Calculated properties

Q: What does MACE-MPA-0 (machine-learned potential) give for Sc<sub>3</sub>InN<sub>4</sub> (space group Pm-3m, cubic)?
A: The conventional cell volume is 94.53 Å³ and the number of atoms in the cell is 8.

Q: What does DFT (r2SCAN) give for Li<sub>2</sub>P<sub>2</sub>S<sub>6</sub> (space group C2/m, monoclinic)?
A: The conventional cell volume (Z = 2) is 425.0 Å³ and the volume per atom is 21.25 Å³.

Q: What does r2SCAN+rVV10 give for gold monobromide (space group P4<sub>2</sub>/ncm, tetragonal)?
A: The cell volume V (Z = 4) is 219.2 Å³.

Task: estimate the PET-OMAD-S (machine-learned potential) result for Al2PSb (space group P-4m2).
Answer: cell volume V 97.73 Å³ and number of formula units Z 1

Task: estimate the DFT (PBEsol) result for Ba2Ga2Al2Se7S (space group Cm).
Answer: cell volume 773.8 Å³, number of formula units Z 2 and volume per atom 27.64 Å³

Q: What does r2SCAN+rVV10 give for Co<sub>2</sub>PdNb<sub>4</sub>Se<sub>12</sub> (space group C2/m, monoclinic)?
A: The conventional cell volume is 810.5 Å³ and the number of atoms in the cell is 38.

Q: What does DFT (PBEsol) give for Li2MgPb (space group P63/mmc)?
A: The unit-cell volume (8 atoms) is 176.6 Å³.

Q: What does PET-OMat-S (machine-learned potential) give for Lu6WO12 (space group R-3)?
A: The volume of the unit cell (hexagonal axes, Z = 3) is 734.5 Å³.

Q: What does PET-OMat-S (machine-learned potential) give for MgNiFe4O8 (space group R3m)?
A: The volume of the conventional unit cell (hexagonal axes, Z = 3) is 463.9 Å³.

Q: What does hybrid DFT (HSE06) give for Ta<sub>5</sub>Nb<sub>4</sub> (space group Fmmm, orthorhombic)?
A: The cell volume (Z = 4) is 647.5 Å³.

Q: What does DFT (PBEsol) give for AuAg<sub>5</sub>Zn<sub>6</sub> (space group Cmmm, orthorhombic)?
A: The cell volume (24 atoms) is 364.2 Å³.

Q: What does DFT (r2SCAN) give for PdInSb (space group P4/nmm, tetragonal)?
A: The unit-cell volume (Z = 2) is 136.5 Å³.

Task: estimate the DFT (PBE) result for Cr<sub>2</sub>AsSb (space group P-6m2, hexagonal).
Answer: cell volume V 73.54 Å³ and number of atoms in the cell 4

Q: What does revPBE give for cubic Laves phase LuIr<sub>2</sub>?
A: The unit cell volume is 429.8 Å³ and the number of formula units Z is 8.

Task: estimate the DFT (PBEsol) result for MnCuIn<sub>2</sub> (space group P4/mmm, tetragonal).
Answer: unit cell volume (Z = 1) 65.73 Å³

Q: What does DFT (PBE) give for GaAl<sub>5</sub>AsP<sub>5</sub> (space group Cm, monoclinic)?
A: The cell volume V is 403.6 Å³ and the number of atoms in the cell is 24.

Q: What does MACE-MPA-0 (machine-learned potential) give for MnFe2C (space group P21/c)?
A: The unit cell volume (Z = 4) is 144.1 Å³ and the volume per atom is 9.005 Å³.

Task: estimate the DFT (r2SCAN) result for PdPtZn<sub>2</sub> (space group Fm-3m, cubic).
Answer: volume of the conventional unit cell (Z = 4) 224.3 Å³ and volume per atom 14.02 Å³

Task: estimate the DFT (PBEsol) result for niobium(IV) oxide (space group I4<sub>1</sub>/a, tetragonal).
Answer: conventional cell volume 553.3 Å³ and number of atoms in the cell 48

Q: What does PET-MAD-S 1.6 (machine-learned potential) give for InAlAsSb (space group P3m1, trigonal)?
A: The conventional cell volume is 115.7 Å³ and the number of atoms in the cell is 4.

Task: estimate the DFT (r2SCAN) result for CaCu<sub>4</sub>Au (space group F-43m, cubic).
Answer: unit cell volume (24 atoms) 355.4 Å³

Task: estimate the PET-OMAD-S (machine-learned potential) result for Ti<sub>3</sub>C<sub>2</sub>Al MAX phase.
Answer: cell volume (12 atoms) 149.1 Å³

Task: estimate the PBE+U result for Mn4Sb2Sn2O13 (space group P1).
Answer: unit cell volume 286.0 Å³ and number of atoms in the cell 21

Task: estimate the r2SCANh result for Ag12Al11SbSe12S12 (space group P1).
Answer: volume of the unit cell 1112 Å³, number of atoms in the cell 48 and volume per atom 23.17 Å³

Q: What does rSCAN give for Cd3Se2Te (space group P3m1)?
A: The unit cell volume (12 atoms) is 371.5 Å³ and the volume per atom is 30.96 Å³.

Task: estimate the DFT (PBEsol) result for In<sub>6</sub>P<sub>3</sub>NSb<sub>2</sub> (space group P3m1, trigonal).
Answer: unit cell volume 317.1 Å³, number of atoms in the cell 12 and volume per atom 26.42 Å³

Q: What does hybrid DFT (HSE06) give for MgAg2SnSSe3 (space group Cm)?
A: The cell volume is 426.8 Å³ and the number of formula units Z is 2.

Task: estimate the r2SCAN+D4 result for ScOI (space group Pmmn).
Answer: unit cell volume 139.3 Å³ and number of atoms in the cell 6

Q: What does DFT (r2SCAN) give for Bi<sub>3</sub>ThO<sub>4</sub>F<sub>5</sub> (space group P4, tetragonal)?
A: The unit cell volume (Z = 1) is 193.2 Å³.

Task: estimate the DFT (r2SCAN) result for Rb<sub>5</sub>TcO<sub>4</sub>F<sub>2</sub> (space group Amm2, orthorhombic).
Answer: unit-cell volume (Z = 2) 536.2 Å³

Task: estimate the r2SCAN+rVV10 result for FeTa<sub>2</sub>Te<sub>6</sub> (space group C2/m, monoclinic).
Answer: unit cell volume 478.1 Å³, number of atoms in the cell 18 and volume per atom 26.56 Å³

Task: estimate the DFT (PBEsol) result for PdAu (space group R-3m).
Answer: volume of the conventional unit cell (hexagonal axes, 6 atoms) 94.43 Å³ and volume per atom 15.74 Å³